Q: What does rVV10 give for a two-dimensional crystal of nickel dioxide (NiO2) (bilayer, 180° twist, O on top of Ni)?
A: The binding energy of the two layers is 0.389 J/m².

Q: What does PET-OMat-S+D3(BJ) (machine-learned potential) give for a two-dimensional crystal of MgCaSbI (bilayer, parallel stacking, I over Ca)?
A: The binding energy of the two layers is 0.203 J/m².